DFT results

## BaCu2O2 (I41/amd)
DFT-PBEsol results
unit cell volume (Z = 4): 322.7 Å³
volume per atom: 16.14 Å³

## Nb2In (I4/mmm)
DFT-r2SCAN results
unit cell volume (6 atoms): 116.2 Å³

## 3C-SiC (F-43m)
DFT-PBEsol results
unit cell volume (Z = 4): 82.83 Å³
volume per atom: 10.35 Å³

## CaLaAlSi (Amm2)
DFT-r2SCAN results
unit cell volume: 215.1 Å³
number of atoms in the cell: 8

## Sn2SeS (P4/mmm)
DFT (LDA) results
unit cell volume: 96.61 Å³
number of atoms in the cell: 4

## RbTl2VI6 (R3)
r²SCAN+U+rVV10 results
unit cell volume (hexagonal axes, 30 atoms): 1281 Å³

## Ba4SbAsO (I4mm)
r²SCAN+rVV10 results
unit cell volume (14 atoms): 482.9 Å³

## MgTiNiRh (F-43m)
DFT-r2SCAN results
unit cell volume: 224.0 Å³
number of formula units Z: 4
volume per atom: 14.00 Å³

## ZnGeN2 (R3m)
RPBE results
unit cell volume (hexagonal axes, 12 atoms): 149.1 Å³
volume per atom: 12.42 Å³

## CsRbMnF4 (Pna2_1)
PBE+U results
unit cell volume (Z = 4): 584.4 Å³

## TiW2C2 (Immm)
DFT-r2SCAN results
unit cell volume: 117.3 Å³
number of formula units Z: 2

## Rb2CaH4 (I4/mmm)
DFT-r2SCAN results
unit cell volume: 296.9 Å³
number of atoms in the cell: 14